{"formula": "Ca3GaSb3", "sg": "Pnma", "xc": "r2SCAN+rVV10", "unit cell volume (Z = 4) [Å³]": 815.6}
{"formula": "Ba₄I₂STe", "sg": "P2/m", "xc": "PBEsol", "volume of the conventional unit cell [Å³]": 309.5, "number of atoms in the cell": 8}
{"formula": "YCdGa", "sg": "P63mc", "xc": "LDA", "unit cell volume (Z = 2) [Å³]": 125.3, "volume per atom [Å³]": 20.89}
{"formula": "LiAuO", "sg": "Fddd", "xc": "r2SCAN", "cell volume V [Å³]": 618.0, "number of atoms in the cell": 48, "volume per atom [Å³]": 12.87}
{"formula": "Hf₃O₁₂Sc₄", "sg": "P1̄", "xc": "r2SCAN", "cell volume [Å³]": 220.8, "number of atoms in the cell": 19, "volume per atom [Å³]": 11.62}
{"formula": "AlAuGaMg₄Pt₃", "sg": "P1", "xc": "r2SCAN", "volume of the unit cell (10 atoms) [Å³]": 177.0, "volume per atom [Å³]": 17.70}
{"formula": "Mo₃Si₈W", "sg": "Immm", "xc": "PET-OMAD-S (machine-learned potential)", "conventional cell volume [Å³]": 319.1, "number of formula units Z": 2}
{"formula": "CNb₂Ru", "sg": "P6₃/mmc", "xc": "PBEsol", "unit cell volume [Å³]": 108.3, "number of atoms in the cell": 8}
{"formula": "half-Heusler BiLuNi", "sg": "F4̄3m", "xc": "r2SCAN", "unit-cell volume (Z = 4) [Å³]": 256.3}
{"formula": "SrMgSn", "sg": "Pnma", "xc": "r2SCAN+rVV10", "cell volume (12 atoms) [Å³]": 350.9}
{"formula": "CdHgSe₆Zn₄", "sg": "P3m1", "xc": "HSE06", "cell volume (12 atoms) [Å³]": 301.6, "volume per atom [Å³]": 25.13}
{"formula": "AgF₆U", "sg": "P4₂/mcm", "xc": "r2SCAN+U", "unit cell volume (16 atoms) [Å³]": 255.4}